First-principles data

r2SCAN+rVV10 gives Cmc21 SrBi2Ta2O9(100) on Cmcm Sr3Sn2O7(100) a work of separation W_sep of 1.73 J m⁻², a shortest interatomic distance across the interface of 2.33 angstrom and an interface dipole (ID) of 3.51 eV. DFT (LDA) gives a neutral In vacancy (site 2 of 2) in Li2In2SiS6 [Cc] (44-atom cell, from the pure elements) (remark: doubtful: it includes the strain energy of another functional's geometry) a defect formation enthalpy ΔHf of 4.28 eV. DFT (r2SCAN) predicts that YMoRu [Imma] has a width of the photon-energy range with hyperbolic dispersion of 0.00 eV and an absorptive part ε2 of the interband dielectric function averaged from 800 to 2500 nm of 49. DFT (r2SCAN) predicts that YRuSi2 [P21/m] has an absorptive part ε2 of the interband dielectric function averaged from 800 to 2500 nm of 21. DFT (r2SCAN) gives the (010) surface of Ge5S2SeTe2 [Cm] (7.9 Å film) an E_vac − E_CBM of 4.34 eV. r2SCAN+rVV10 shifted to the HSE06 gap predicts that Cs4CuAuP2 [C2/m] has a static refractive index n(0) of 2.59, a high-frequency dielectric constant of 6.69, a RI at 589 nm of 3.06, a long-wavelength birefringence of 0.453, a birefringence Δn at 589 nm of 1.032 and a threshold energy for direct absorption of 1 per micrometer of 1.63 eV. PBEsol+DMFT predicts that NbRu8 [I4/mmm] has a highest long-lived on-site d-electron moment in the paramagnetic (PM) phase of 0.135 μB, a highest instantaneous on-site magnetic moment of the d electrons of 1.696 μB and a quasiparticle mass enhancement factor m*/mb of 1.204. r2SCAN+U gives LaMoO4 [C2/c] (at 300 K) a 100 × F_cubic/F_harmonic at classical thermal displacements of 15, a percentage contribution of four-phonon processes to the scattering of heat-carrying phonons of 9 and a percentage of lattice thermal conductivity from wave-like tunnelling of 13. DFT (r2SCAN) predicts that Ti5Au6Al [Immm] has a maximum ρλ over the transport axes of 26.6 ×10⁻¹⁶ Ω m² and a degree of transport spin polarisation of -30 %. DFT (r2SCAN) gives AgPtIrO6 [P-31c] an O 2p PDOS per atom integrated over occupied states of 4.8 and a barycentre of the filled part of the O 2p band referenced to the Fermi energy of -4.15 eV. hybrid DFT (HSE06) gives CsCr2ThO8 [P-1] a largest sphere-integrated Cr moment magnitude of 0.75 μB. DFT (r2SCAN) predicts that NiPd2Cu [P4/mmm] has an avg. Bader vol. (Ni) of 11.0 Å^3, an avg. Bader vol. (Pd) of 15.3 Å^3 and an avg. Bader vol. (Cu) of 10.8 Å^3. DFT (r2SCAN) predicts that Zr2ZnAs [P21/m] has a L* of 73, a colour parameter a* of 1, a CIELAB b* (+ yellow, − blue) of 1 and a chroma in the CIE L*a*b* colour space of 2. DFT (r2SCAN) predicts that AgBiCr2O8 [I-4] has an average Bader charge of Ag of 0.89 e, an average Bader charge of Bi of 2.17 e, an average Bader charge of Cr of 2.20 e and an average Bader charge of O of -0.93 e. DFT (r2SCAN) predicts that Nb2Si [P-62m] has a Nb 4d contribution to N(EF) in states per eV per Nb atom of 1.29 and a Si 3p contribution to N(EF) in states per eV per Si atom of 0.21. DFT (r2SCAN) predicts that the (210) surface of GaAl3As4 [P-43m] (ending in Ga (out of GaAl) over half a plane of As, half a plane of Al and 2 As, from the bulk band edges) has an E_vac − E_VBM of 5.16 eV.